Simulation summary

DFT (PBEsol) gives body-centered cubic rubidium a volume of the unit cell of 172.4 Å³ and a number of atoms in the cell of 2.
r2SCAN+rVV10 predicts that CdZn₇Se₈ (F4̄3m) has a unit cell volume of 1481 Å³ and a number of formula units Z of 4.
HSE06 hybrid DFT predicts that Ti₃AuAl₂ (P4/mmm) has a unit cell volume of 97.08 Å³, a number of formula units Z of 1 and a volume per atom of 16.18 Å³.
r2SCAN+rVV10 predicts that C10H15N3O8 (P1) has a conventional cell volume of 297.7 Å³ and a number of atoms in the cell of 36.
r2SCAN meta-GGA predicts that Zr3FeGe2 (Pnma) has a cell volume V of 445.9 Å³ and a number of atoms in the cell of 24.
r2SCAN+SOC predicts that SrMgNiGa (R3m) has a unit cell volume (hexagonal axes) of 278.7 Å³ and a number of formula units Z of 3.
DFT (PBEsol) predicts that ZrWTe₈ (P422) has a volume of the conventional unit cell (Z = 1) of 288.7 Å³.
r2SCAN+rVV10 predicts that aubertite (CuAl(SO₄)₂Cl·14H₂O) has a cell volume V of 498.9 Å³ and a number of atoms in the cell of 55.
PET-OMAD-S (machine-learned potential) predicts that B20 RuGe (P213) has a volume of the unit cell (8 atoms) of 112.4 Å³.
r2SCAN meta-GGA gives BaNi2Si2 (P4/nmm) a volume of the unit cell (Z = 2) of 192.0 Å³.
MACE-MPA-0+D3(BJ) (machine-learned potential) predicts that CaHfN2 (I-42d) (remark: doubtful: it relaxed to a cell whose proportions differ from the given one's by over 8%) has a unit cell volume of 262.6 Å³ and a number of formula units Z of 4.
HSE06+D3 gives Al₂GeSe (I4̄2d) a unit cell volume of 366.7 Å³, a number of formula units Z of 4 and a volume per atom of 22.92 Å³.
DFT (PBEsol) predicts that LaInSe₂ (R3m) has a volume of the unit cell (hexagonal axes, 12 atoms) of 366.4 Å³ and a volume per atom of 30.53 Å³.
r2SCAN meta-GGA gives Sr3MgRu2O9 (P-3m1) a unit cell volume of 182.6 Å³, a number of formula units Z of 1 and a volume per atom of 12.17 Å³.
HSE06 hybrid DFT gives Ca₂B₂SiO₇ (P4̄2₁m) a unit cell volume of 242.6 Å³, a number of atoms in the cell of 24 and a volume per atom of 10.11 Å³.
r2SCAN meta-GGA predicts that CsGaP (Immm) has a unit cell volume of 397.6 Å³, a number of atoms in the cell of 12 and a volume per atom of 33.13 Å³.